Simulation summary

NdCdGa [P-62m] / DFT-r2SCAN / plasma frequency 1.42 eV / Fermi-surface rms average of vF 3.78 ×10⁵ m/s / interconnect figure of merit ρλ 98.4 ×10⁻¹⁶ Ω m² / lowest Drude plasma frequency 1.01 eV / plasma frequency along the direction where it is highest 2.00 eV / product of bulk resistivity and mean free path (ρ0λ) along the optimal axis 52.8 ×10⁻¹⁶ Ω m²
Ga₃Pt₃Mg [R-3, rhombohedral] / DFT-r2SCAN / plasma frequency 3.41 eV / Fermi-surface rms average of vF 5.30 ×10⁵ m/s / interconnect figure of merit ρλ 24.6 ×10⁻¹⁶ Ω m² / lowest Drude plasma frequency 3.13 eV / plasma frequency along the direction where it is highest 3.54 eV / product of bulk resistivity and mean free path (ρ0λ) along the optimal axis 23.1 ×10⁻¹⁶ Ω m²
Ca2Pd2Cu [C2/c] / DFT-r2SCAN / plasma frequency 3.94 eV / Fermi-surface rms average of vF 6.33 ×10⁵ m/s / interconnect figure of merit ρλ 20.9 ×10⁻¹⁶ Ω m² / lowest Drude plasma frequency 3.65 eV / plasma frequency along the direction where it is highest 4.29 eV / product of bulk resistivity and mean free path (ρ0λ) along the optimal axis 17.6 ×10⁻¹⁶ Ω m²
BaPd2In2 [C2/m] / DFT-r2SCAN / plasma frequency 4.29 eV / Fermi-surface rms average of vF 6.07 ×10⁵ m/s / interconnect figure of merit ρλ 17.3 ×10⁻¹⁶ Ω m² / lowest Drude plasma frequency 3.22 eV / plasma frequency along the direction where it is highest 4.95 eV / product of bulk resistivity and mean free path (ρ0λ) along the optimal axis 13.4 ×10⁻¹⁶ Ω m²
GaZn₃Rh₃ [Cmmm, orthorhombic] / DFT-r2SCAN / plasma frequency 5.12 eV / Fermi-surface rms average of vF 7.24 ×10⁵ m/s / interconnect figure of merit ρλ 14.4 ×10⁻¹⁶ Ω m² / lowest Drude plasma frequency 4.91 eV / plasma frequency along the direction where it is highest 5.49 eV / product of bulk resistivity and mean free path (ρ0λ) along the optimal axis 12.2 ×10⁻¹⁶ Ω m²
AuAg₃F₈ [C222, orthorhombic] / DFT-r2SCAN / plasma frequency 1.12 eV / Fermi-surface rms average of vF 1.40 ×10⁵ m/s / interconnect figure of merit ρλ 76.0 ×10⁻¹⁶ Ω m² / lowest Drude plasma frequency 0.43 eV / plasma frequency along the direction where it is highest 1.77 eV / product of bulk resistivity and mean free path (ρ0λ) along the optimal axis 38.7 ×10⁻¹⁶ Ω m²
Mo₆W₅Ta [Immm, orthorhombic] / DFT-r2SCAN / plasma frequency 6.28 eV / Fermi-surface rms average of vF 7.38 ×10⁵ m/s / interconnect figure of merit ρλ 9.91 ×10⁻¹⁶ Ω m² / lowest Drude plasma frequency 6.16 eV / plasma frequency along the direction where it is highest 6.35 eV / product of bulk resistivity and mean free path (ρ0λ) along the optimal axis 9.67 ×10⁻¹⁶ Ω m²
TiZrSbAs [P6₃mc, hexagonal] / DFT-r2SCAN / plasma frequency 2.23 eV / Fermi-surface rms average of vF 3.38 ×10⁵ m/s / interconnect figure of merit ρλ 36.3 ×10⁻¹⁶ Ω m² / lowest Drude plasma frequency 1.98 eV / plasma frequency along the direction where it is highest 2.34 eV / product of bulk resistivity and mean free path (ρ0λ) along the optimal axis 32.8 ×10⁻¹⁶ Ω m²
La₆P₅S [C2/m, monoclinic] / r2SCAN+rVV10 / plasma frequency 2.88 eV / Fermi-surface rms average of vF 6.51 ×10⁵ m/s / interconnect figure of merit ρλ 39.2 ×10⁻¹⁶ Ω m² / lowest Drude plasma frequency 2.81 eV / plasma frequency along the direction where it is highest 2.97 eV / product of bulk resistivity and mean free path (ρ0λ) along the optimal axis 36.4 ×10⁻¹⁶ Ω m²
VMo2O6 [P42/mnm] / r2SCAN+U / plasma frequency 1.48 eV / Fermi-surface rms average of vF 2.18 ×10⁵ m/s / interconnect figure of merit ρλ 53.0 ×10⁻¹⁶ Ω m² / lowest Drude plasma frequency 0.92 eV / plasma frequency along the direction where it is highest 1.69 eV / product of bulk resistivity and mean free path (ρ0λ) along the optimal axis 41.1 ×10⁻¹⁶ Ω m²
Pd₂MnNb [P4/mmm, tetragonal] / DFT-r2SCAN / plasma frequency 4.16 eV / Fermi-surface rms average of vF 4.96 ×10⁵ m/s / interconnect figure of merit ρλ 15.3 ×10⁻¹⁶ Ω m² / lowest Drude plasma frequency 3.84 eV / plasma frequency along the direction where it is highest 4.75 eV / product of bulk resistivity and mean free path (ρ0λ) along the optimal axis 12.4 ×10⁻¹⁶ Ω m²
Cu₂YGe₂ [I4/mmm, tetragonal] / DFT-r2SCAN / plasma frequency 4.73 eV / Fermi-surface rms average of vF 8.01 ×10⁵ m/s / interconnect figure of merit ρλ 18.4 ×10⁻¹⁶ Ω m² / lowest Drude plasma frequency 4.39 eV / plasma frequency along the direction where it is highest 4.89 eV / product of bulk resistivity and mean free path (ρ0λ) along the optimal axis 18.0 ×10⁻¹⁶ Ω m²
RhPd2Au [R-3m] / DFT-r2SCAN / plasma frequency 6.20 eV / Fermi-surface rms average of vF 5.02 ×10⁵ m/s / interconnect figure of merit ρλ 7.94 ×10⁻¹⁶ Ω m² / lowest Drude plasma frequency 5.45 eV / plasma frequency along the direction where it is highest 6.55 eV / product of bulk resistivity and mean free path (ρ0λ) along the optimal axis 6.90 ×10⁻¹⁶ Ω m²
Ga₂Ni₃La [P6/mmm, hexagonal] / DFT-r2SCAN / plasma frequency 4.89 eV / Fermi-surface rms average of vF 5.17 ×10⁵ m/s / interconnect figure of merit ρλ 11.5 ×10⁻¹⁶ Ω m² / lowest Drude plasma frequency 3.49 eV / plasma frequency along the direction where it is highest 6.89 eV / product of bulk resistivity and mean free path (ρ0λ) along the optimal axis 6.72 ×10⁻¹⁶ Ω m²
AlHf₄P [P4/mcc, tetragonal] / DFT-r2SCAN / plasma frequency 3.21 eV / Fermi-surface rms average of vF 4.28 ×10⁵ m/s / interconnect figure of merit ρλ 23.1 ×10⁻¹⁶ Ω m² / lowest Drude plasma frequency 2.52 eV / plasma frequency along the direction where it is highest 4.27 eV / product of bulk resistivity and mean free path (ρ0λ) along the optimal axis 14.6 ×10⁻¹⁶ Ω m²
Cu₉Pd₂La₃ [Immm, orthorhombic] / DFT-r2SCAN / plasma frequency 3.49 eV / Fermi-surface rms average of vF 4.54 ×10⁵ m/s / interconnect figure of merit ρλ 19.7 ×10⁻¹⁶ Ω m² / lowest Drude plasma frequency 2.77 eV / plasma frequency along the direction where it is highest 4.48 eV / product of bulk resistivity and mean free path (ρ0λ) along the optimal axis 12.7 ×10⁻¹⁶ Ω m²
AlCu₃Ti₂ [P6₃/mmc, hexagonal] / DFT-r2SCAN / plasma frequency 4.04 eV / Fermi-surface rms average of vF 3.96 ×10⁵ m/s / interconnect figure of merit ρλ 12.8 ×10⁻¹⁶ Ω m² / lowest Drude plasma frequency 3.80 eV / plasma frequency along the direction where it is highest 4.48 eV / product of bulk resistivity and mean free path (ρ0λ) along the optimal axis 10.2 ×10⁻¹⁶ Ω m²
Al₁₂Ir₆Ca [R-3m, rhombohedral] / DFT-r2SCAN / plasma frequency 3.55 eV / Fermi-surface rms average of vF 5.18 ×10⁵ m/s / interconnect figure of merit ρλ 22.8 ×10⁻¹⁶ Ω m² / lowest Drude plasma frequency 3.31 eV / plasma frequency along the direction where it is highest 3.66 eV / product of bulk resistivity and mean free path (ρ0λ) along the optimal axis 22.4 ×10⁻¹⁶ Ω m²
MoFe14Ge [Cmmm] / DFT-r2SCAN / plasma frequency 3.26 eV / Fermi-surface rms average of vF 2.80 ×10⁵ m/s / interconnect figure of merit ρλ 15.0 ×10⁻¹⁶ Ω m² / lowest Drude plasma frequency 2.47 eV / plasma frequency along the direction where it is highest 3.63 eV / product of bulk resistivity and mean free path (ρ0λ) along the optimal axis 11.9 ×10⁻¹⁶ Ω m²
BaSr2Mg2In2 [R-3m] / DFT-r2SCAN / plasma frequency 1.73 eV / Fermi-surface rms average of vF 3.72 ×10⁵ m/s / interconnect figure of merit ρλ 67.3 ×10⁻¹⁶ Ω m² / lowest Drude plasma frequency 1.66 eV / plasma frequency along the direction where it is highest 1.76 eV / product of bulk resistivity and mean free path (ρ0λ) along the optimal axis 64.7 ×10⁻¹⁶ Ω m²
Ga₅Au₂Ca [C2/m, monoclinic] / DFT-r2SCAN / plasma frequency 5.45 eV / Fermi-surface rms average of vF 8.05 ×10⁵ m/s / interconnect figure of merit ρλ 14.0 ×10⁻¹⁶ Ω m² / lowest Drude plasma frequency 4.94 eV / plasma frequency along the direction where it is highest 5.90 eV / product of bulk resistivity and mean free path (ρ0λ) along the optimal axis 12.4 ×10⁻¹⁶ Ω m²
RuTaS₄ [Amm2, orthorhombic] / r2SCAN+rVV10 / plasma frequency 1.60 eV / Fermi-surface rms average of vF 2.35 ×10⁵ m/s / interconnect figure of merit ρλ 48.7 ×10⁻¹⁶ Ω m² / lowest Drude plasma frequency 0.46 eV / plasma frequency along the direction where it is highest 2.28 eV / product of bulk resistivity and mean free path (ρ0λ) along the optimal axis 26.2 ×10⁻¹⁶ Ω m²
Zn₂Au₈Ti [C2/m, monoclinic] / DFT-r2SCAN / plasma frequency 2.82 eV / Fermi-surface rms average of vF 3.51 ×10⁵ m/s / interconnect figure of merit ρλ 25.4 ×10⁻¹⁶ Ω m² / lowest Drude plasma frequency 2.65 eV / plasma frequency along the direction where it is highest 3.02 eV / product of bulk resistivity and mean free path (ρ0λ) along the optimal axis 22.4 ×10⁻¹⁶ Ω m²
Gd₆H₂C₃O [C2/m, monoclinic] / DFT-r2SCAN / plasma frequency 1.85 eV / Fermi-surface rms average of vF 3.31 ×10⁵ m/s / interconnect figure of merit ρλ 50.7 ×10⁻¹⁶ Ω m² / lowest Drude plasma frequency 1.42 eV / plasma frequency along the direction where it is highest 2.30 eV / product of bulk resistivity and mean free path (ρ0λ) along the optimal axis 33.2 ×10⁻¹⁶ Ω m²
Al₂Fe₄C [I4₁/amd, tetragonal] / DFT-r2SCAN / plasma frequency 2.03 eV / Fermi-surface rms average of vF 2.56 ×10⁵ m/s / interconnect figure of merit ρλ 33.8 ×10⁻¹⁶ Ω m² / lowest Drude plasma frequency 0.96 eV / plasma frequency along the direction where it is highest 2.39 eV / product of bulk resistivity and mean free path (ρ0λ) along the optimal axis 25.0 ×10⁻¹⁶ Ω m²
Al₆MoNb [P4/mmm, tetragonal] / DFT-r2SCAN / plasma frequency 1.69 eV / Fermi-surface rms average of vF 4.13 ×10⁵ m/s / interconnect figure of merit ρλ 76.5 ×10⁻¹⁶ Ω m² / lowest Drude plasma frequency 1.48 eV / plasma frequency along the direction where it is highest 2.05 eV / product of bulk resistivity and mean free path (ρ0λ) along the optimal axis 57.2 ×10⁻¹⁶ Ω m²
ScMgNiCu [F-43m] / DFT-r2SCAN / plasma frequency 6.11 eV / Fermi-surface rms average of vF 5.97 ×10⁵ m/s / interconnect figure of merit ρλ 8.11 ×10⁻¹⁶ Ω m²
Be₁₃Mg [Fm-3c, cubic] / DFT-r2SCAN / plasma frequency 3.51 eV / Fermi-surface rms average of vF 6.16 ×10⁵ m/s / interconnect figure of merit ρλ 26.1 ×10⁻¹⁶ Ω m²
Au₂CaBa₂ [P4/mbm, tetragonal] / DFT-r2SCAN / plasma frequency 2.58 eV / Fermi-surface rms average of vF 3.51 ×10⁵ m/s / interconnect figure of merit ρλ 27.5 ×10⁻¹⁶ Ω m² / lowest Drude plasma frequency 2.47 eV / plasma frequency along the direction where it is highest 2.78 eV / product of bulk resistivity and mean free path (ρ0λ) along the optimal axis 24.2 ×10⁻¹⁶ Ω m²
TaSe₃ (tantalum triselenide) [P2₁/m, monoclinic] / r2SCAN+rVV10 / plasma frequency 4.86 eV / Fermi-surface rms average of vF 9.09 ×10⁵ m/s / interconnect figure of merit ρλ 21.1 ×10⁻¹⁶ Ω m² / lowest Drude plasma frequency 1.18 eV / plasma frequency along the direction where it is highest 7.67 eV / product of bulk resistivity and mean free path (ρ0λ) along the optimal axis 10.1 ×10⁻¹⁶ Ω m²
HfZrGa2 [I41md] / DFT-r2SCAN / plasma frequency 3.39 eV / Fermi-surface rms average of vF 4.41 ×10⁵ m/s / interconnect figure of merit ρλ 19.4 ×10⁻¹⁶ Ω m² / lowest Drude plasma frequency 2.32 eV / plasma frequency along the direction where it is highest 3.81 eV / product of bulk resistivity and mean free path (ρ0λ) along the optimal axis 15.3 ×10⁻¹⁶ Ω m²
In₄AgSr [Cmcm, orthorhombic] / DFT-r2SCAN / plasma frequency 4.56 eV / Fermi-surface rms average of vF 8.10 ×10⁵ m/s / interconnect figure of merit ρλ 20.7 ×10⁻¹⁶ Ω m² / lowest Drude plasma frequency 4.07 eV / plasma frequency along the direction where it is highest 5.13 eV / product of bulk resistivity and mean free path (ρ0λ) along the optimal axis 17.7 ×10⁻¹⁶ Ω m²